SrCu<sub>2</sub>O<sub>3</sub> in Cmmm, #65 (u: 9.9, double counting: following, kelvin: 600) was studied in PBEsol+DMFT at 600 K with U = 9.9 eV, paramagnetic, where its max. long-lived local moment m<sub>z</sub> (DMFT, PM phase) equals 0.8 μ_B and its maximum DMFT instantaneous local moment √⟨m_z²⟩ equals 0.93 μ_B.

A free-standing 2D crystal of Mg<sub>3</sub>ICl<sub>5</sub> in P31m, #157 (2-layer-thick film) was studied in r2SCAN+D3(BJ), where its energy of cleavage equals 0.2 J/m^2.

Within r2SCAN+U, KNi<sub>4</sub>O<sub>8</sub> in P2/m, #10 is found to have a mass density of 3.78 g/cm^3, an E<sub>hull</sub> (compound itself excluded from the hull) of 28 meV/atom and a DOS(E<sub>F</sub>) of 0.06 per eV per atom.

Within r2SCAN+rVV10, RhPb in Pm-3m, #221 is found to have a mass density of 13.97 g/cm^3, an E<sub>hull</sub> (compound itself excluded from the hull) of 209 meV/atom, an atomisation energy per atom of 4.39 eV per atom and a DOS(E<sub>F</sub>) of 1.03 per eV per atom.